[r²SCAN] Ag₈TaGe₇Si₈P₂₄ (Cm): conventional cell volume = 1942 Å³, number of formula units Z = 2, volume per atom = 20.23 Å³
[PBEsol] Al₄Ru₅Nb (P4/mmm): conventional cell volume (10 atoms) = 137.4 Å³
[SevenNet-0 (machine-learned potential)] NbLi₂AsO₆ (R-3): cell volume (hexagonal axes) = 300.6 Å³, number of formula units Z = 3
[PBEsol] Ni₃Pt₂Co₃ (P4mm): cell volume = 93.46 Å³, number of atoms in the cell = 8, volume per atom = 11.68 Å³
[SevenNet-0 (machine-learned potential)] ZnMgO₂ (Pmc2₁): volume of the conventional unit cell = 98.72 Å³, number of atoms in the cell = 8
[PET-MAD-S 1.6 (machine-learned potential)] CaWO₄ (calcium tungsten oxide) (P2/c): cell volume = 151.5 Å³, number of formula units Z = 2
[PET-OMAD-S (machine-learned potential)] AlIn₂P₃ (P1): cell volume (12 atoms) = 283.3 Å³
[PET-MAD-S 1.6 (machine-learned potential)] Rb2SeCl4Br2 (I4/mmm): volume of the unit cell (Z = 2) = 544.6 Å³
[PBEsol] SrB₂C₂ (I4/mcm): cell volume = 233.1 Å³, number of formula units Z = 4
[r²SCAN] CaSr₂SbO₆ (P2₁/c): unit cell volume (Z = 2) = 286.8 Å³
[r2SCAN+D3(BJ)] KGaGeS4 (I-4): unit-cell volume (Z = 2) = 352.5 Å³, volume per atom = 25.18 Å³
[PET-OMAD-S (machine-learned potential)] AlInScN₃ (P3m1): volume of the unit cell = 63.95 Å³, number of formula units Z = 1
[r²SCAN] GaPbSrF₇ (C2/m): volume of the unit cell = 590.0 Å³, number of atoms in the cell = 40
[r2SCAN+U] ZrMnLi₂O₄ (I-4m2): unit cell volume = 167.4 Å³, number of atoms in the cell = 16
[PBE] Hg₃Rb₂Se₄ (Ibam): unit cell volume (36 atoms) = 1181 Å³, volume per atom = 32.81 Å³
[r²SCAN] tetragonal VPbO₃: volume of the conventional unit cell = 68.34 Å³, number of atoms in the cell = 5